Within r²SCAN, RhPdNi2Ge2 (P4mm) is found to have a cell volume V (6 atoms) of 79.10 Å³ and a volume per atom of 13.18 Å³. Within GGA-PBEsol, Te (R-3) (remark: doubtful: it relaxed to a cell whose proportions differ from the given one's by over 8%) is found to have a unit cell volume (hexagonal axes) of 593.5 Å³ and a number of atoms in the cell of 18. Within r²SCAN, Ca₈MgPt₂ (C2/m, #12) is found to have a cell volume (Z = 2) of 705.3 Å³ and a volume per atom of 32.06 Å³. Ca₄O₁₃Sc₆ (I4̄3m, #217) was studied in HSE, where its conventional cell volume (Z = 2) equals 825.6 Å³. Pd5Zn4Al (P4/mmm) was studied in GGA-PBEsol, where its volume of the unit cell (10 atoms) equals 137.8 Å³. RuScTi (Pmmm, #47) was studied in GGA-PBEsol, where its cell volume V (12 atoms) equals 198.2 Å³. Within GGA-PBEsol, CoMnN₂ (R3m, #160) is found to have a cell volume V (hexagonal axes) of 111.5 Å³, a number of atoms in the cell of 12 and a volume per atom of 9.289 Å³. Within r2SCAN+rVV10, Co₂KP₂ (I4/mmm, #139) is found to have a unit cell volume of 171.8 Å³, a number of formula units Z of 2 and a volume per atom of 17.18 Å³.